DFT results

La2PPt6 (space group C2/m, monoclinic) was studied in r2SCAN, where its real part ε1 of the complex permittivity for 633 nm light equals -1.2 and its ε2 at 633 nm equals 21.
AlZr3 (space group I4/mmm, tetragonal) was studied in r2SCAN, where its mean net atomic charge of Zr from Bader analysis equals 0.39 e and its mean net atomic charge of Al from Bader analysis equals -1.18 e.
Ge2HgS4 (space group I4/m, tetragonal) was studied in r2SCAN+rVV10, where its occupied S 3p band center relative to the valence band maximum equals -2.82 eV.
Within r2SCAN, BaF6ScTl (space group P312, trigonal) is found to have a mean net atomic charge of Tl from Bader analysis of 0.86 e, a mean net atomic charge of Ba from Bader analysis of 1.76 e, a mean net atomic charge of Sc from Bader analysis of 2.24 e and a mean net atomic charge of F from Bader analysis of -0.81 e.
Bi2FeTe4 (space group Pnma, orthorhombic) was studied in r2SCAN, where its formation energy equals -0.1 eV/atom.
Co4Si2Y (space group P42/mnm, tetragonal) was studied in r2SCAN, where its calculated band gap equals 0.0 eV.
Within r2SCAN+rVV10, the Hf(0001)–baddeleyite-type HfO2(001) interface is found to have an interface spacing of 1.01 Å.
Within r2SCAN, Ga3La3Ni (space group C2/m, monoclinic) is found to have a Ni–Ga nearest-neighbor distance of 2.48 Å, a shortest Ga–Ga bond length of 2.59 Å and a La–Ga nearest-neighbor distance of 3.09 Å.
CaHf4S8 (space group R-3m) was studied in r2SCAN, where its N_3d(EF) of Ca in states/(eV·Ca atom) equals 0.16, its N_5d(EF) of Hf in states/(eV·Hf atom) equals 0.73 and its N_3p(EF) of S in states/(eV·S atom) equals 0.088.
Within r2SCAN, Ge2La2Pd3 (space group C2/m, monoclinic) is found to have an average atomic basin volume of lanthanum from Bader analysis of 21.9 Å³, an average atomic basin volume of palladium from Bader analysis of 20.7 Å³ and an average atomic basin volume of germanium from Bader analysis of 19.5 Å³.
AuPt9Ti2 (space group P4/mmm, tetragonal) was studied in r2SCAN, where its ε″ (interband, 3 eV) equals 22 and its ε″ (interband, 5 eV) equals 5.9.
Within r2SCAN, Al2CO (space group R-3m, rhombohedral) (temp. 600 K) is found to have an a-axis phonon thermal conductivity κph of 7.0 W/mK, a phonon thermal conductivity along b of 7.0 W/mK and a lattice thermal conductivity along the c axis of 8.5 W/mK.
the tetragonal YSi2(001)/orthorhombic Ca3Ti2O7(100) interface was studied in r2SCAN+rVV10 (remark: this method failed a lab check: work of separation), where its W_sep equals 1.30 J/m2.
Within HSE06, CrCs2RhS4 (space group C2/c, monoclinic) is found to have a calculated Eg^dir of 0.97 eV.
GeInZn5 (space group P4/mmm, tetragonal) was studied in PBEsol, where its lowest q = 0 optical phonon frequency ν_opt (minus sign if imaginary) equals 40.46 1/cm.
Within PET-OMAD-S (machine-learned potential), As2KMg2Na (space group P4mm, tetragonal) is found to have a lowest q = 0 optical phonon frequency ν_opt (minus sign if imaginary) of 86.78 1/cm, an isotropic average of the lattice thermal conductivity tensor at 300 K of 1.574 W/mK, a phonon thermal conductivity perpendicular to the c-axis at 300 K of 2.064 W/mK, a c-axis lattice thermal conductivity at 300 K of 0.592 W/mK and a lattice thermal conductivity (κxx + κyy + κzz)/3 at 300 K with one isotope per element of 1.605 W/mK.
Within r2SCAN, AlAuLaPt (space group R3m, rhombohedral) is found to have a room-temperature resistivity of 21 micro-ohm cm.
BaGaGe (space group P63/mmc, hexagonal) was studied in r2SCAN, where its net spin moment equals 0.0 μB/atom.
Na6VO5Br (space group F-43m) was studied in r2SCAN, where its V–O nearest-neighbor distance equals 1.72 Å, its Na–O nearest-neighbor distance equals 2.25 Å and its Na–Br nearest-neighbor distance equals 3.38 Å.
Within r2SCAN with HSE06 band edges, V_{O} in Al2Ca2O9Sn2 (space group Pbcn, orthorhombic) (Wyckoff 8d, x = 0.01, y = 0.23, z = 0.93) (remark: further charges may be stable) is found to have an emission FWHM at 300 K for hole capture in charge state 0 of 0.79 eV.
PdSnTi (space group P63/mmc, hexagonal) was studied in r2SCAN, where its DOS at EF with SOC equals 0.56 per eV per atom.
Migration of the Cl interstitial in Ge (diamond-cubic, charge state +1) was studied in RPA+ on r2SCAN's orbitals (remark: not checked against measurements), where its three-dimensional diffusion barrier equals 1.76 eV.
AsBaHZn (space group P3m1, trigonal) was studied in r2SCAN, where its me* equals 0.20 m_0.
F_{S} in Ga2SSi (space group I-42d, tetragonal) was studied in r2SCAN with HSE06 band edges, where its ZPL (h⁺ capture at q = 0) equals 1.32 eV, its E_rel (h⁺ capture at q = 0) equals 0.66 eV, its average vibrational quantum for hole capture by a center of charge 0 equals 15 meV, its lower limit of the Huang-Rhys parameter for hole capture at q = 0 equals 42.5, its classical energy barrier for hole capture by multiphonon emission at charge 0 equals 0.17 eV and its luminescence band maximum for radiative capture of a hole by the defect with charge 0 equals 0.66 eV.
S_{i} in sodalite-type Mg4N12P6S was studied in HSE06, where its (+/0) defect level above the top of the valence band equals 0.94 eV, its (+/0) defect level below the bottom of the conduction band equals 5.41 eV, its (0/−) defect level above the top of the valence band equals 4.53 eV, its (0/−) defect level below the bottom of the conduction band equals 1.82 eV, its (−/2−) defect level above the top of the valence band equals 4.81 eV and its (−/2−) defect level below the bottom of the conduction band equals 1.55 eV.
Within r2SCAN+rVV10, C21H14FIO2S (space group P-1, triclinic) is found to have a C 2p electron count per atom (filled states) of 2.8, an occupied C 2p band center relative to the valence band maximum of -5.19 eV, a H 1s electron count per atom (filled states) of 0.7, an occupied H 1s band center relative to the valence band maximum of -6.03 eV, an O 2p electron count per atom (filled states) of 4.4 and an occupied O 2p band center relative to the valence band maximum of -4.38 eV.
Within HSE06, Ni3Pd (space group R-3m, rhombohedral) is found to have a DOS near EF (about ±0.2 eV) of 0.342 states/eV per atom and a spin polarization around the Fermi energy of -28.79 %.
YScSn (space group I4/mmm) was studied in r2SCAN, where its Sc–Sn nearest-neighbor distance equals 3.06 Å and its Y–Sn nearest-neighbor distance equals 3.17 Å.
Na2O7Si2Zn2 (space group Ama2, orthorhombic) (temp. 300 K) was studied in r2SCAN, where its cubic force at classical thermal amplitudes (% of harmonic) equals 16, its percent 4-phonon contribution to τ⁻¹ of heat-carrying phonons equals 16 and its percentage of lattice thermal conductivity from wave-like tunnelling equals 14.
Within HSE06, H_{i} in β-C2O4Zn is found to have a (+/−) defect level above the top of the valence band of 3.25 eV and a (+/−) defect level below the bottom of the conduction band of 1.93 eV.
Within r2SCAN+rVV10 with HSE06 band edges, Fm-3m Pt(111) on P63mc MgTe(11-20) (remark: this method failed a lab check: a barrier's change between two metals on one substrate) is found to have a ΦBn of 1.35 eV and a ΦBp of 1.77 eV.
KLaO6Ti2 (space group Amm2, orthorhombic) was studied in MACE-MPA-0 (machine-learned potential), where its cell volume per atom equals 12 Å³ per atom.